| Compound | Space group | Theory | Total magnetic moment per atom [μB/atom] |
|---|---|---|---|
| PdAg2NaCl8 | P2/m | DFT (r2SCAN) | 0.00 |
| BaCaMoF7 | P21/c | r²SCAN+U | 0.30 |
| GaTiN | P4/nmm | DFT (r2SCAN) | 0.00 |
| Cu2Pb4O5 | C2/c | r²SCAN+U | 0.00 |
| Mn3V2Ti | P4/mmm | DFT (PBEsol) | 0.08 |
| GdYPd6In | P3m1 | LDA+U+SOC | 0.79 |
| NbGdBa2O6 | I4/m | PBE0 | 0.70 |
| Cs2NpSe4 | I4/mmm | r²SCAN+rVV10 | 0.14 |
| Pd6NiCo | P4/mmm | DFT (r2SCAN) | 0.65 |
| YbBr3 | R-3 | r²SCAN+rVV10 | 0.00 |
| InAuGd | P-62m | DFT (r2SCAN) | 0.00 |
| Pt16Mg7Na6 | Fm-3m | DFT (r2SCAN) | 0.00 |